Simulation summary

VFe2B4 [Immm], (112) surface, ending in B over FeB by DFT (r2SCAN) => local magnetic moment of the topmost Fe atoms 2.29 μB
CuCoO3 [R-3, rhombohedral], (01-12) surface, terminated by 2 O over CuCo by r2SCAN+U => local magnetic moment of the topmost Cu atoms 0.00 μB
U2SbN2 [I4/mmm], (103) surface, ending in N over U2Sb by DFT (r2SCAN) => local magnetic moment of the topmost U atoms 1.40 μB
KCrF3 [C2/m, monoclinic], (021) surface, terminated by 2 F over F by r2SCAN+U => local magnetic moment of the topmost Cr atoms 2.96 μB
Na2Cu5Si4O14 [P-1, triclinic], (010) surface, terminated by Cu over CuO by DFT (r2SCAN) => local magnetic moment of the topmost Cu atoms 0.55 μB
Sr2CoSi2O7 [P-421m, tetragonal], (100) surface, terminated by O over Sr by r2SCAN+U => local magnetic moment of the topmost Co atoms 2.41 μB
rhombohedral CuTi2S4, (0001) surface, terminated by a half layer of Ti over Cu and 4 S by DFT (r2SCAN) => local magnetic moment of the topmost Ti atoms 0.79 μB
Ba3NiNb2O9 [P-3m1], (01-12) surface, ending in half a plane of O over Ba by r2SCAN+U => local magnetic moment of the topmost Ni atoms 1.68 μB
CrNbO4 [C2/m, monoclinic], (001) surface, terminated by 2 O over Cr by r2SCAN+U => local magnetic moment of the topmost Cr atoms 2.35 μB
C6H6Cl2FeN2S2 [C2/c, monoclinic], (100) surface, terminated by H over C by r2SCAN+rVV10 => local magnetic moment of the topmost Fe atoms 3.43 μB
U(P2S6)2 [I41/a, tetragonal], (101) surface, terminated by 2 S over S and P by r2SCAN+rVV10 => local magnetic moment of the topmost U atoms 1.90 μB
EuGe2 [Cmmm], (110) surface, ending in half a plane of Eu over Ge by DFT (r2SCAN) => local magnetic moment of the topmost Eu atoms 6.85 μB
Mn3Si [Pmmn, orthorhombic], (001) surface, terminated by 2 Mn over Si by DFT (r2SCAN) => local magnetic moment of the topmost Mn atoms 3.72 μB
FeCuSb [P4/nmm, tetragonal], (101) surface, terminated by Cu over Fe by DFT (r2SCAN) => local magnetic moment of the topmost Fe atoms 2.82 μB
BiCuF6 [R-3, rhombohedral], (01-12) surface, terminated by F over 2 F by DFT (r2SCAN) => local magnetic moment of the topmost Cu atoms 1.19 μB
Ca2InRhO6 [P21/c, monoclinic], (010) surface, terminated by O over O and Ca by DFT (r2SCAN) => local magnetic moment of the topmost Rh atoms 0.79 μB